Ta3WOsB2 (Amm2) was studied in a learned potential, harmonic, at constant volume, on a structure that the potential relaxed and DFT didn't, where its constant-volume heat capacity CV at 298 K (MLIP, harmonic approximation) equals 145.6 J/(mol K). Within a learned potential, harmonic, at constant volume, without any electrons' part, on a structure that the potential relaxed and DFT didn't, Be31InPTe31 (P1) is found to have a constant-volume heat capacity CV at 298 K (MLIP, harmonic approximation) of 1312 J/(mol K). CrTiSbO6 (P-421m) was studied in a learned potential, harmonic, at constant volume, without any electrons' part, on a structure that the potential relaxed and DFT didn't, where its constant-volume heat capacity CV at 298 K (MLIP, harmonic approximation) equals 158.4 J/(mol K). caesium perchlorate (CsClO4) (No. 13) was studied in a learned potential, harmonic, at constant volume, on a structure that the potential relaxed and DFT didn't, where its constant-volume heat capacity CV at 298 K (MLIP, harmonic approximation) equals 102.0 J/(mol K). When CsClO4 (Pnma) is measured, the heat capacity is 108.3 J/(mol K) (298 K). YCrWO6 (No. 149) was studied in a learned potential, harmonic, at constant volume, without any electrons' part, on a structure that the potential relaxed and DFT didn't, where its constant-volume heat capacity CV at 298 K (MLIP, harmonic approximation) equals 164.7 J/(mol K). Within a learned potential, harmonic, at constant volume, without any electrons' part, on a structure that the potential relaxed and DFT didn't, ZnO3H4 (No. 159) is found to have a constant-volume heat capacity CV at 298 K (MLIP, harmonic approximation) of 103.2 J/(mol K). Pr3Pt8Ga3 (No. 71) was studied in a learned potential, harmonic, at constant volume, without any electrons' part, on a structure that the potential relaxed and DFT didn't, where its constant-volume heat capacity CV at 298 K (MLIP, harmonic approximation) equals 339 J/(mol K). Within a learned potential, harmonic, at constant volume, on a structure that the potential relaxed and DFT didn't, Cu3TaTe3S (R3m) is found to have a constant-volume heat capacity CV at 298 K (MLIP, harmonic approximation) of 188.8 J/(mol K). GdCuGe24Si32P5H (No. 1) (element: Gd) was studied in a learned potential, harmonic, at constant volume, without any electrons' part, on a structure that the potential relaxed and DFT didn't, where its constant-volume heat capacity CV at 298 K (MLIP, harmonic approximation) equals 1338 J/(mol K). Within a learned potential, harmonic, at constant volume, without any electrons' part, on a structure that the potential relaxed and DFT didn't, Co21Cu6Al25Ge2 (No. 166) is found to have a constant-volume heat capacity CV at 298 K (MLIP, harmonic approximation) of 1188 J/(mol K). HfRuTaO7 (No. 14) was studied in PET-OMat, harmonic, at constant volume, on a structure that the potential relaxed and DFT didn't, where its constant-volume heat capacity CV at 298 K (MLIP, harmonic approximation) equals 190 J/(mol K). Within PET-MAD, harmonic, at constant volume, on a structure that the potential relaxed and DFT didn't, LaScC2 (No. 12) is found to have a constant-volume heat capacity CV at 298 K (MLIP, harmonic approximation) of 82.4 J/(mol K). Within a learned potential, harmonic, at constant volume, without any electrons' part, on a structure that the potential relaxed and DFT didn't, Mg28CdZn2SnO32 (No. 139) is found to have a constant-volume heat capacity CV at 298 K (MLIP, harmonic approximation) of 1216 J/(mol K). Within a learned potential, harmonic, at constant volume, without any electrons' part, on a structure that the potential relaxed and DFT didn't, NaPd3Cd4Tl (No. 191) (element: Na) is found to have a constant-volume heat capacity CV at 298 K (MLIP, harmonic approximation) of 218.7 J/(mol K). Re3NiSi4 (No. 146) was studied in a learned potential, harmonic, at constant volume, without any electrons' part, on a structure that the potential relaxed and DFT didn't, where its constant-volume heat capacity CV at 298 K (MLIP, harmonic approximation) equals 174.4 J/(mol K). Ag2ZnSnS3 (No. 4) was studied in PET-MAD, harmonic, at constant volume, on a structure that the potential relaxed and DFT didn't, where its constant-volume heat capacity CV at 298 K (MLIP, harmonic approximation) equals 163.1 J/(mol K). calcium difluoride (CaF2) (No. 191) was studied in a learned potential, harmonic, at constant volume, without any electrons' part, on a structure that the potential relaxed and DFT didn't, where its constant-volume heat capacity CV at 298 K (MLIP, harmonic approximation) equals 65.4 J/(mol K). In the lab, CaF2 (fluorite, Fm-3m) shows a heat capacity of 68.7 J/(mol K) (298 K). Ti24Ta2O53 (C2) was studied in a learned potential, harmonic, at constant volume, without any electrons' part, on a structure that the potential relaxed and DFT didn't, where its constant-volume heat capacity CV at 298 K (MLIP, harmonic approximation) equals 1430 J/(mol K). Within a learned potential, harmonic, at constant volume, on a structure that the potential relaxed and DFT didn't, InSi2P (Pmn21) is found to have a constant-volume heat capacity CV at 298 K (MLIP, harmonic approximation) of 84.0 J/(mol K). Within PET-OMat, harmonic, at constant volume, on a structure that the potential relaxed and DFT didn't, LiHoCdP2 (P3m1) is found to have a constant-volume heat capacity CV at 298 K (MLIP, harmonic approximation) of 113.5 J/(mol K). Within PET-OMat, harmonic, at constant volume, on a structure that the potential relaxed and DFT didn't, LaFe4Si2 (P63/mmc) is found to have a constant-volume heat capacity CV at 298 K (MLIP, harmonic approximation) of 157.5 J/(mol K). AlSi3N5 (No. 11) was studied in PET-MAD, harmonic, at constant volume, on a structure that the potential relaxed and DFT didn't, where its constant-volume heat capacity CV at 298 K (MLIP, harmonic approximation) equals 123.3 J/(mol K). Within PET-OMat, harmonic, at constant volume, on a structure that the potential relaxed and DFT didn't, Sr2SnC3 (No. 12) is found to have a constant-volume heat capacity CV at 298 K (MLIP, harmonic approximation) of 103.2 J/(mol K). CrRuTe3 (Pm) was studied in PET-OMat, harmonic, at constant volume, on a structure that the potential relaxed and DFT didn't, where its constant-volume heat capacity CV at 298 K (MLIP, harmonic approximation) equals 119.5 J/(mol K).